Simulation summary

| Formula | Symmetry | Theory | Result |
|---|---|---|---|
| ScAuIn | P-6m2 | r2SCAN | volume of the conventional unit cell 61.79 Å³; number of formula units Z 1; volume per atom 20.60 Å³ |
| gold (Au) | I4/mmm | EAM (force field) | volume of the unit cell 33.72 Å³; number of atoms in the cell 2 |
| pyrite-type iron ditelluride | - | PBE | volume of the conventional unit cell (12 atoms) 255.5 Å³; volume per atom 21.29 Å³ |
| SrCa3SiGeO8 | C2 | MACE-MPA-0 (machine-learned potential) | cell volume 407.6 Å³; number of formula units Z 2 |